monoclinic Mn2Se6Tl3U in C2/m by r²SCAN+rVV10 => site moments (Mn) 4.38 μB, site moments (U) 1.61 μB
tetragonal MoSi8W3 in P4/mmm by PBEsol+DMFT => largest lasting moment of a d shell in the paramagnet 0.007 μB, largest instantaneous moment of a d shell 1.660 μB, mass enhancement of the quasiparticles 1.016
cubic Ag in Im-3m by LDA => density of states within about 0.2 eV of the Fermi level 0.272 states/eV per atom, mean Fermi velocity 13.90 10⁵ m/s, elastic constant C11 128.0 GPa, elastic constant C12 139.7 GPa, elastic constant C44 72.87 GPa
YRu3AlSn in P-6m2, Ga substituting for Al, 1 in 6 by r2SCAN => substitution energy 0.22 eV
triclinic Dy4O12Zr3 in P-1 by r2SCAN => distance to the next valence band 0.00 eV
In5GaAs3PSb2 in P1 by HISS => volume 28.4 Å³/atom
cubic F6HgRb2Ru in Fm-3m by r2SCAN => largest spin moment on one atom 1.601 μB
Cu6Sn5(001) on InSb(110) by r²SCAN+rVV10 => shortest distance across 2.53 Å, interface dipole 0.04 eV
triclinic ReTe2 in P-1 by HSE06 => calculated band gap 0.88 eV
rhombohedral BiPo2Tl in R-3m by r²SCAN+rVV10 => mean phonon frequency 59 cm-1, Debye temperature of the mean phonon frequency 113 K, widest phonon gap 0 cm-1, zero point energy 10.9 meV/atom, isochoric specific heat at 298 K 0.119 J/(g K)
monoclinic CoCr2NiRh2 in Pm by vdW-DF2 => calculated band gap 0.00 eV
tetragonal CuPd2Rh in P4/mmm by r2SCAN => site moments (Rh) 1.18 μB, site moments (Pd) 0.34 μB, site moments (Cu) 0.05 μB
tetragonal GeSe2SnY4 in I-4m2 by HSE06 => calculated band gap with spin-orbit coupling 0.00 eV
monoclinic CoO6SrTe in C2 by r²SCAN+U => gap slope with pressure -9.3 meV/GPa, calculated gap slope with log volume 0.95 eV, calculated least direct gap slope with log volume 0.95 eV, log moment slope with log volume 0.76, hydrostatic bulk modulus 102 GPa
orthorhombic CeIrSb in Pnma by r2SCAN => elastic constant (C44) 53.0 GPa, elastic constant (C55) 50.9 GPa, elastic constant (C66) 44.3 GPa
tetragonal BeCo2 in I4/mcm by r2SCAN => density 7.44 g/cm³, energy above competing phases 49 meV/atom, cohesive energy 4.49 eV/atom, states at Fermi level 0.72 per eV per atom
monoclinic BiMo2S2 in P21/m by r2SCAN => elastic constant (C11) 117 GPa, elastic constant (C12) 48.3 GPa, elastic constant (C13) 44.1 GPa, elastic constant (C22) 177 GPa, elastic constant (C23) 38.7 GPa, elastic constant (C33) 136 GPa
orthorhombic CrO4Ru in Cmmm by HSE06 => calculated gap of one spin 2.71 eV
rhombohedral Bi2CaSc in R-3m by r²SCAN+rVV10 => electrons per atom (filled shells, Sc 3d) 1.7, band centre from the Fermi level (filled shells, Sc 3d) -1.21 eV, electrons per atom (filled shells, Bi 6s) 1.8, band centre from the Fermi level (filled shells, Bi 6s) -10.11 eV, electrons per atom (filled shells, Bi 6p) 4.2, band centre from the Fermi level (filled shells, Bi 6p) -1.48 eV
tetragonal Ba2O4Ta in I4/mmm, under 6 GPa pressure by PBEsol (remark: without LO-TO splitting) => highest zone-center phonon frequency 610 cm-1
trigonal BeCaHP in P3m1 by r2SCAN => net magnetic moment 0.00 μB/atom
Pb3CdSSe3 in Imm2, +2% uniaxial strain along [100], other dimensions held by rVV10 (remark: doubtful) => mean electron effective mass 0.23 m_e
monoclinic B4O12PrSc3 by r2SCAN => mean on site force constant (Pr) 191 N/m, mean on site force constant (Sc) 262 N/m, mean on site force constant (B) 614 N/m, mean on site force constant (O) 325 N/m
Ti2AlN(0001) on GaTe(20-1) by r²SCAN+rVV10 => shortest distance across 2.58 Å, interface dipole 0.383 eV